DFT results

Compound; Symmetry; Theory; Hyperbolic spectral bandwidth Δ(ħω) [eV]; Interband ε_2 averaged over 800–2500 nm
La2CuZn3Ge4; P-4m2, #115; DFT (r2SCAN); 0.21; 30
AgIn8Ga2; Immm, #71; DFT (r2SCAN); 0.00; 88
Ca4CuAg3; Pmm2, #25; DFT (r2SCAN); 0.00; 27
Pd2ZnIn; P4/mmm; DFT (r2SCAN); 0.00; 8.5
NiAuZn4; C2/m, #12; DFT (r2SCAN); 0.00; 27
SrMgAgIn2; Imm2, #44; DFT (r2SCAN); 0.00; 19
SrCaCuSe3; Cmcm, #63; r2SCAN+rVV10; 0.00; 8.5
CaPd2InGa; P4/nmm, #129; DFT (r2SCAN); 0.00; 38
Ba3Ag4Sn4; Immm, #71; DFT (r2SCAN); 0.00; 21
Sc5ZrGa6; Cmmm, #65; DFT (r2SCAN); 0.00; 30
LaCo2Ga; R-3m, #166; DFT (r2SCAN); 0.00; 32
BaPt2CuZn4; R-3m, #166; DFT (r2SCAN); 0.00; 49
SrAgSb2; P4/nmm, #129; r2SCAN+rVV10; 0.20; 22
Ca3Pt2Zn2P4; P-3m1, #164; DFT (r2SCAN); 0.52; 4.6
Ti2MoPt; P4/mmm, #123; DFT (r2SCAN); 0.00; 37
BaPd6As2; P4/mmm, #123; DFT (r2SCAN); 0.00; 38
MgRh3B; Amm2, #38; DFT (r2SCAN); 0.00; 38
Mg6Ni2In; Immm, #71; DFT (r2SCAN); 0.00; 49
Hf2Pd2Zn3; C2/m, #12; DFT (r2SCAN); 0.00; 42
BaPt2GeSi; P4/nmm, #129; DFT (r2SCAN); 0.00; 37
EuCu2Ga3; P6/mmm, #191; DFT (r2SCAN); 0.00; 41
ScMgNi; I4mm, #107; DFT (r2SCAN); 0.00; 27
Nb10Mo; C2/m, #12; DFT (r2SCAN); 0.00; 24
RuIrO4; I41md, #109; DFT (r2SCAN); 0.00; 23